First-principles data

Y8Ga3Te4S in R-3m was studied in r²SCAN+rVV10, where its unscreened Drude plasma energy equals 2.00 eV, its lowest bare plasma energy over all polarisations equals 1.78 eV, its energy of the lowest-lying plasmon equals 15.28 eV, its solar absorptivity of the opaque material equals 58 %, its daylight transmittance of a 10 nm film equals 47 % and its hyperbolic bandwidth equals 0.00 eV. Within HSE06 with spin–orbit coupling, holes in BaSnS2 in P21/c is found to have a thermoelectric power (TEP) at 600 K with doping of 1e+18 per cubic centimetre of 584 μV/K, a thermoelectric power (TEP) at 600 K with doping of 1e+19 per cubic centimetre of 388 μV/K, a thermoelectric power (TEP) at 600 K with doping of 1e+20 per cubic centimetre of 209 μV/K and a thermoelectric power (TEP) at 600 K with doping of 1e+21 per cubic centimetre of 80 μV/K. cryolite-type sodium hexafluorovanadate(III) was studied in hybrid DFT (HSE06), where its theoretical VBM–CBM gap equals 3.72 eV. Within r²SCAN+U, Mg2Cr3O8 in P-1 is found to have a conduction-band effective mass at 8° from [011̄] of 2.0 m0, a conduction-band effective mass at 7° from [011] of 7.8 m0 and a conduction-band effective mass 6° off the bc-plane normal of 17 m0. Within r²SCAN+rVV10, C1 La2 in R3̄m is found to have a CIE 1976 lightness of 76, an a* value of -3, a CIELAB b* (+ yellow, − blue) of 9 and a C* of 10. Within r²SCAN+rVV10, the Pt (111)–1L-GeSe interface (remark: the sheet didn't stay whole) is found to have a work per unit area to rigidly separate the interface of 2.49 J m-2, a work function Φ of the contact of 5.85 eV and a sheet-induced vacuum level shift of -1.26 eV. Within r²SCAN+U, O4 Ti1 V1 in I4₁md is found to have a bulk modulus K of 256 GPa. Within DFT (r2SCAN), As7 Co12 Y2 in P6̄ is found to have a minimum Co–As interatomic distance of 2.23 angstrom and a minimum Y–As interatomic distance of 2.92 angstrom. Measurements on TiNi (Pm-3m) find a C44 of 40 GPa (B2). B2 TiNi in Pm-3m was studied in PBE+D3, where its elastic constant C33 equals 191 GPa, its elastic constant C44 equals 55.6 GPa and its elastic constant C66 equals 55.6 GPa. K4LaCe3S8 in R-3m was studied in r²SCAN+rVV10, where its E_above_hull equals 0.0 meV per atom, its cohesive energy E_c equals 5.01 eV/atom and its D_calc equals 3.59 g/cm³. Within DFT (r2SCAN), Li4(OH)3Br in P21/m is found to have a bulk modulus K of 22 GPa. Holes in aluminum vanadate in Cmcm was studied in HSE06 with spin–orbit coupling, where its maximum S²σ/τ at 300 K equals 7.6 ×10¹⁰ W/(m K² s), its maximum S²σ/τ at 600 K equals 21 ×10¹⁰ W/(m K² s) and its maximum S²σ/τ at 900 K equals 32 ×10¹⁰ W/(m K² s).